Computed values

r²SCAN predicts that epsilon-Bi2O3 [Pccn] (remark: without LO-TO splitting) has an ω_max(Γ) of 611 1/cm.

GFN1-xTB (tight binding) gives TaSi3CGe3 [Pmm2] (remark: without LO-TO splitting) an ω_max(Γ) of 748 1/cm.

HSE06 gives MgRh2In [Fm-3m] (remark: without LO-TO splitting) an ω_max(Γ) of 284 1/cm.

r²SCAN predicts that ZrSnS4 [I-4] (remark: without LO-TO splitting) has an ω_max(Γ) of 381 1/cm.

r²SCAN predicts that CsNa2Be6(BO3)5 [C2] (remark: without LO-TO splitting) has an ω_max(Γ) of 1476 1/cm.

PBEsol gives FrRuF6 [R-3] (remark: without LO-TO splitting) an ω_max(Γ) of 636 1/cm.

SevenNet-0 (machine-learned potential) gives Sn3CdO4 [R-3m] (remark: without LO-TO splitting) an ω_max(Γ) of 372 1/cm.

PET-MAD-S 1.6 (machine-learned potential) gives TiCoSi [P-62m] (ε_[11-20] = +2.4%, uniaxial) (remark: without LO-TO splitting) an ω_max(Γ) of 434 1/cm.

r²SCAN predicts that ZnSO4 [F-43m] (remark: has imaginary modes; without LO-TO splitting) has an ω_max(Γ) of 1173 1/cm.

HSE06+D3(BJ) gives C2CuN2S2 [P21/c] (remark: without LO-TO splitting) an ω_max(Γ) of 2242 1/cm.

r²SCAN+U predicts that Sr2La2Cr3MoO12 [C2/m] (remark: without LO-TO splitting) has an ω_max(Γ) of 806 1/cm.

PBEsol gives Y4S [R-3m] (remark: without LO-TO splitting) an ω_max(Γ) of 318 1/cm.